At the PBEsol level, Ca2Ni3As (R-3m) shows a unit cell volume (hexagonal axes) of 278.5 Å³, a number of formula units Z of 3 and a volume per atom of 15.47 Å³. At the HSE06 level, RbYS2 (P-6m2) shows a unit cell volume (Z = 2) of 219.9 Å³. At the PBE level, Al3PAs2 (I-4m2) shows a unit cell volume of 271.3 Å³ and a number of atoms in the cell of 12. According to r²SCAN, CdZn2O3 (P3m1) has a unit cell volume of 159.1 Å³ and a number of formula units Z of 2. At the r²SCAN level, Hf15VO32 (Im-3m) shows a unit cell volume of 1014 Å³ and a number of formula units Z of 2. According to PET-OMAD-S (machine-learned potential), In4B2P3As3 (P3m1) has a unit cell volume of 261.7 Å³ and a number of atoms in the cell of 12. According to r2SCAN+rVV10, magnesium iodide (MgI2) (R-3m) has a unit cell volume (hexagonal axes, Z = 3) of 309.4 Å³ and a volume per atom of 34.38 Å³. At the PBE0 level, magnesium orthoborate (Mg3(BO3)2) (Pnnm) shows a unit cell volume (22 atoms) of 204.2 Å³. At the PET-OMAD-S (machine-learned potential) level, KAlTe2 (I4/mcm) shows a unit cell volume of 496.9 Å³ and a number of atoms in the cell of 16. At the r²SCAN level, Y2Ag3Ga (Pmm2) shows a unit cell volume of 129.2 Å³ and a number of atoms in the cell of 6. At the PBE+D3(BJ) level, MoSeTe (P-6m2) shows a unit cell volume (6 atoms) of 130.9 Å³. At the PBEsol level, PbGe2STe2 (Cm) shows a unit cell volume of 313.4 Å³ and a number of formula units Z of 2. According to r2SCAN+D3(BJ), strontium indate (SrIn2O4) (R-3m) has a unit cell volume (hexagonal axes, Z = 3) of 332.3 Å³. According to PBEsol, HfZr4Ga (P4/mmm) has a unit cell volume (Z = 1) of 125.1 Å³. At the r²SCAN level, Sc7Al8TiF48 (R-3) shows a unit cell volume (hexagonal axes, 192 atoms) of 2473 Å³. At the r²SCAN level, LaPdCd2 (Cmcm) shows a unit cell volume of 371.7 Å³, a number of atoms in the cell of 16 and a volume per atom of 23.23 Å³. At the r²SCAN level, EuDyPd2In4 (Amm2) shows a unit cell volume of 362.6 Å³ and a number of formula units Z of 2. At the r²SCAN level, Ni3Sb (Pm-3m) shows a unit cell volume (Z = 1) of 50.41 Å³. At the N12 level, Y3SiN (Pm-3m) shows a unit cell volume of 98.20 Å³ and a number of formula units Z of 1. At the r2SCAN+rVV10 level, Ga2Se2S (Cm) shows a unit cell volume of 444.4 Å³ and a number of formula units Z of 4. According to PBEsol, Ba2AlTaO6 (Fm-3m) has a unit cell volume (40 atoms) of 500.7 Å³. According to r2SCAN+rVV10, K2Pd3S4 (Fddd) has a unit cell volume of 1634 Å³ and a number of formula units Z of 8. According to HSE06, ordered Sn0.5Ge0.5 (P6_3mc) has a unit cell volume (4 atoms) of 115.0 Å³. At the HSE12 level, Hf2Ru (P-3m1) shows a unit cell volume (Z = 2) of 110.2 Å³. At the PBEsol level, ordered Hf0.5Zr0.25Ti0.25O2 (Imm2) shows a unit cell volume of 287.8 Å³ and a number of atoms in the cell of 24. At the r²SCAN level, LiCrSnS4 (Imma) shows a unit cell volume (28 atoms) of 553.6 Å³ and a volume per atom of 19.77 Å³. At the PBEsol level, TiNi4 (I4/m) shows a unit cell volume of 111.7 Å³ and a number of formula units Z of 2. According to SevenNet-0 (machine-learned potential), Ti3Ru (Cmcm) has a unit cell volume of 255.6 Å³ and a number of atoms in the cell of 16. According to r²SCAN, LaAsTe (Pnma) has a unit cell volume of 350.4 Å³ and a number of atoms in the cell of 12. At the rMS-RPBEl level, TiFeN (P4/nmm) shows a unit cell volume (6 atoms) of 63.15 Å³. At the PBEsol level, KLi (Pm-3m) shows a unit cell volume of 88.92 Å³ and a number of formula units Z of 1. According to SevenNet-0 (machine-learned potential), Cu3Au-type Pt3Ni (remark: not the ground state) has a unit cell volume of 58.24 Å³ and a number of atoms in the cell of 4.